At the SG4 level, CaCu2GaGe [I4mm] shows a unit cell volume of 171.5 Å³ and a number of atoms in the cell of 10.
According to r²SCAN, SiGe8C [R3m] has a conventional cell volume (hexagonal axes) of 611.9 Å³ and a number of formula units Z of 3.
At the LDA level, Ga2Al2PAs3 [P3m1] shows a volume of the conventional unit cell of 173.4 Å³ and a number of atoms in the cell of 8.
According to r²SCAN, Cs4RbCuSb2 [R-3m] has a volume of the unit cell (hexagonal axes) of 1062 Å³ and a number of formula units Z of 3.